Simulation summary

Zn3As2 [P42/nmc] by rev-vdW-DF2 → unit cell volume 828.4 Å³, number of atoms in the cell 40, volume per atom 20.71 Å³
intermetallic Co2Al3 [P-3m1] by r²SCAN → unit cell volume 66.76 Å³, number of atoms in the cell 5
Mg2SnHg3Se3Te3 [Cm] by PBEsol → cell volume V 749.9 Å³, number of formula units Z 2
PdAl2 [P-62m] by HSE06 → volume of the conventional unit cell 135.5 Å³, number of formula units Z 3, volume per atom 15.06 Å³
mercury tin selenide Hg2SnSe4 [Pc] by HSE06 → cell volume V 412.6 Å³, number of formula units Z 2
anti-B-sesquioxide-type magnesium nitride by PET-OMAD-S (machine-learned potential) → unit cell volume 347.6 Å³, number of atoms in the cell 30, volume per atom 11.59 Å³
intermetallic Mg2Pt [I4/mcm] by r²SCAN → unit cell volume (12 atoms) 224.6 Å³
cesium rubidium sodium arsenide CsRbNa4As2 [Pmm2] by PBEsol → volume of the unit cell 257.3 Å³, number of formula units Z 1
TiMnFeAl [F-43m] by r²SCAN → unit-cell volume (16 atoms) 203.4 Å³
zinc tin phosphide ZnSnP14 [Pnma] by HSE06 → unit cell volume (Z = 4) 1360 Å³
intermetallic Pt2Cu [Cmcm] by PBEsol → volume of the conventional unit cell (Z = 4) 167.1 Å³
magnesium silver tin sulfide MgAg2SnS4 [I-4] by PBEsol → volume of the unit cell 371.1 Å³, number of atoms in the cell 16
intermetallic Pt3Au2Ga2 [R-3m] by BEEF-vdW → conventional cell volume (hexagonal axes) 366.2 Å³, number of formula units Z 3, volume per atom 17.44 Å³
cesium lutetium selenide CsLuSe2 [P63/mmc] by r²SCAN → unit cell volume 249.4 Å³, number of atoms in the cell 8
zirconium tin hydride ZrSnH4 [R-3m] by MACE-MPA-0 (machine-learned potential) → cell volume V (hexagonal axes, Z = 3) 174.5 Å³
intermetallic Ni3Sn4 [C2/m] by PBEsol → volume of the conventional unit cell 244.6 Å³, number of atoms in the cell 14
tungsten molybdenum oxide WMoO6 [P4cc] by PBE → volume of the unit cell 221.0 Å³, number of formula units Z 2
rubidium bismuth sulfide RbBiS2 [R3m] by r²SCAN → unit cell volume (hexagonal axes, Z = 3) 347.8 Å³
CrVCN [R3m] by SevenNet-0 (machine-learned potential) → unit cell volume (hexagonal axes) 104.8 Å³, number of formula units Z 3
Er3AsS2 [P-3m1] by r²SCAN → unit-cell volume 127.9 Å³, number of atoms in the cell 6, volume per atom 21.32 Å³
thallium vanadium fluoride TlVF6 [R-3m] by PET-MAD-S 1.6 (machine-learned potential) → unit cell volume (hexagonal axes, 24 atoms) 367.0 Å³, volume per atom 15.29 Å³
In2AlBN4 [Cm] by PBE → volume of the conventional unit cell 188.6 Å³, number of formula units Z 2, volume per atom 11.78 Å³
manganese tungsten boride MnW3B8 [Pm] by SevenNet-l3i5 (machine-learned potential) → unit-cell volume 108.3 Å³, number of atoms in the cell 12
magnesium chromium selenide MgCr2Se4 [Fd-3m] by PET-OMat-S (machine-learned potential) → volume of the unit cell 1246 Å³, number of atoms in the cell 56
cadmium zinc titanium selenide CdZnTiSe4 [I-4] by SG4 → volume of the conventional unit cell 355.8 Å³, number of formula units Z 2, volume per atom 25.41 Å³
lithium zinc vanadium sulfide Li3Zn4VS8 [P-4] by r²SCAN → unit cell volume (16 atoms) 318.9 Å³
pyrite-type palladium diselenide by HISS → volume of the unit cell (Z = 4) 238.6 Å³
CeCu4Al8 [I4/mmm] by r²SCAN+rVV10 → unit cell volume (Z = 2) 394.4 Å³
L12 TiNi3 by PET-OMat-S (machine-learned potential) → unit-cell volume 46.66 Å³, number of atoms in the cell 4, volume per atom 11.67 Å³
LiBi2GaO4F2 [P2/c] by HSE06 → cell volume (Z = 2) 268.2 Å³, volume per atom 13.41 Å³
intermetallic WRu2Co [P4/mmm] by PET-OMat-S (machine-learned potential) → unit cell volume (4 atoms) 53.93 Å³, volume per atom 13.48 Å³
Al2BPAs2 [P3m1] by PBEsol → unit-cell volume 114.0 Å³, number of atoms in the cell 6